Simulation summary

r²SCAN + spin-orbit coupling run on CuNi₂Mn (I4/mmm) finished: magnetocrystalline anisotropy constant = 0.38 MJ/m³, anisotropy energy E_ani = 0.11 meV per magnetic atom, anisotropy field B_a = 0.83 T, hardness parameter κ = 0.60, upper limit of the energy product = 265 kJ/m³, spin magnetization μ₀M = 1.15 T
r²SCAN run on In₂NbTi (P4/mmm) finished: average interband ε₂ between 800 and 2500 nm = 33
r²SCAN run on Er4Sb3 (I-43d) finished: resistivity temperature coefficient α at room temperature = 0.34 % per K, specific electrical resistance at 77 K = 25 μΩ·cm, 8 nm wire resistivity at room temperature along the best of three axes = 140 μΩ·cm, current-weighted MFP at room temperature = 2.1 nm, Drude relaxation time at room temperature = 7.1 fs, electronic contribution to the thermal conductivity at room temperature (Wiedemann–Franz law) = 6.1 W/mK
HSE06+BSE run on scheelite WSrO₄, uniaxial [110] strain of -1.5% finished: binding energy of the lowest zero-momentum exciton = 1.824 eV, photon energy of the first optically allowed exciton resonance = 4.599 eV, BSE refractive index at 589 nm = 1.941; vs experiment: unstrained WSrO4 (I41/a): refractive index 1.8719 (at 589 nm, along c)
r²SCAN+rVV10 run on AcBiOSe2 (P4/nmm) finished: electric field gradient (EFG) V_zz at bismuth nuclei = -50.3 ×10²¹ V/m², EFG asymmetry (Bi) = 0.00, Bi NQCC (absolute value) = 513 MHz, Bi NQR frequency ν_NQR (highest line) = 85.5 MHz, electric field gradient (EFG) V_zz at actinium nuclei = 23.9 ×10²¹ V/m², EFG asymmetry (Ac) = 0.00
r²SCAN run on NaP (P2₁2₁2₁) finished: P–P nearest-neighbor distance = 2.22 Å, NN Na–P separation = 2.87 Å
PBEsol run on FeK₂Se₂O₆ (R3̄m) (remark: without LO-TO splitting) finished: ω_max(Γ) = 757 cm⁻¹
r²SCAN run on LuRb₃F₆ (C2/m) finished: atomic volume = 20.5 A^3/atom